DFT results

ErAuIn [P-62m, no. 189] was studied in DFT (r2SCAN), where its unit cell volume equals 199.5 Å³ and its number of atoms in the cell equals 9.
SeO₃ [Ama2, no. 40] was studied in HSE06+D3, where its volume of the unit cell equals 245.5 Å³ and its number of formula units Z equals 4.
Within r²SCAN+rVV10, MoBr3 [C2/m] is found to have a unit cell volume (16 atoms) of 445.8 Å³.
Ti₃S₃Se₂Te [R3, no. 146] was studied in rVV10, where its unit cell volume (hexagonal axes) equals 598.5 Å³ and its number of formula units Z equals 3.
Within PBE0, KB2F7 [R-3m] is found to have a cell volume V (hexagonal axes) of 661.2 Å³ and a number of formula units Z of 3.
Within DFT (r2SCAN), Cr7Sn [Pm-3] is found to have a volume of the conventional unit cell of 101.0 Å³, a number of atoms in the cell of 8 and a volume per atom of 12.62 Å³.
Within hybrid DFT (HSE06), Sc₄Se₃STe₂ [C2, no. 5] is found to have a conventional cell volume of 529.9 Å³ and a number of atoms in the cell of 20.
CuSn [Cmcm, no. 63] was studied in DFT (r2SCAN), where its unit-cell volume (8 atoms) equals 145.7 Å³.